First-principles data

Task: estimate the r²SCAN result for trigonal Mo2SmCsO8 in P-3m1, no. 164 (remark: 4f levels left out).
Answer: energy above hull 39 meV/atom and density 3.80 g/cm³

Task: estimate the r2SCAN+U result for cubic SnMnSr2O6 in Fm-3m, no. 225.
Answer: energy above hull 41 meV/atom, density 6.10 g/cm³ and formation energy with spin-orbit coupling -2.517 eV/atom

Task: estimate the r2SCAN+rVV10 result for tetragonal ordered K2Se0.8S0.2 in I4/m, no. 87.
Answer: energy above hull 1 meV/atom, cohesive energy 2.83 eV/atom and density 2.26 g/cm³

Q: What does r2SCAN+rVV10 give for monoclinic Bi2CeRb3Se6 in C2/m, no. 12?
A: The energy above hull is 0.0 meV/atom, the cohesive energy is 3.63 eV/atom, the density is 5.56 g/cm³ and the formation energy with spin-orbit coupling is -1.232 eV/atom.